DFT results

| formula | space group | theory | result |
|---|---|---|---|
| Mn$_{5}$O$_{8}$ | C2/m | HSE06 hybrid DFT | cell volume (Z = 2) 270.9 Å³; volume per atom 10.42 Å³ |
| scheelite-type CaSeO$_{4}$ | - | r2SCAN+rVV10 | cell volume (24 atoms) 292.8 Å³ |
| TiNbRu2 | Fm-3m | MACE-MPA-0 (machine-learned potential) | cell volume (16 atoms) 244.4 Å³; volume per atom 15.28 Å³ |
| Ta$_{6}$Cu$_{3}$Pd | Amm2 | PET-MAD-S 1.6 (machine-learned potential) | cell volume (Z = 2) 316.8 Å³ |
| cubic GeTe | - | PBE+SOC | cell volume 224.0 Å³; number of atoms in the cell 8; volume per atom 27.99 Å³ |
| AgBaTeF | P4/nmm | r2SCAN+rVV10 | cell volume 195.8 Å³; number of formula units Z 2 |
| ordered HfS$_{0.5}$Se$_{1.5}$ | P3m1 | rev-vdW-DF2 | cell volume 144.2 Å³; number of atoms in the cell 6 |
| Mn$_{3}$Ni | P6$_{3}$/mmc | DFT (PBEsol) | cell volume 82.56 Å³; number of atoms in the cell 8 |
| ZnCu2GeS2Se2 | Fmm2, #42 | r2SCAN+SOC | cell volume (Z = 4) 642.6 Å³ |
| TaVGa2 | Amm2 | MS-PBEl | cell volume (Z = 2) 122.5 Å³ |
| TiBeC | P4/nmm | DFT (PBE) | cell volume (6 atoms) 52.08 Å³; volume per atom 8.680 Å³ |
| La$_{2}$Pd$_{4}$Zn$_{3}$Ge$_{3}$ | P6/mmm | DFT (PBEsol) | cell volume (12 atoms) 215.7 Å³ |